{"compound": "TiLa2S5", "space_group": "Pba2, #32", "method": "r²SCAN", "unit cell volume (Z = 2) [Å³]": 354.1}
{"compound": "Zr4BN3", "space_group": "Pm-3m, #221", "method": "LAK", "unit cell volume (8 atoms) [Å³]": 103.7}
{"compound": "Cs4ZnBeSn2Te8", "space_group": "Cc", "method": "r2SCAN+rVV10", "unit cell volume (Z = 4) [Å³]": 2548}
{"compound": "SiGeO4", "space_group": "C2221", "method": "PBE+D3(BJ)", "unit cell volume [Å³]": 332.1, "number of formula units Z": 4}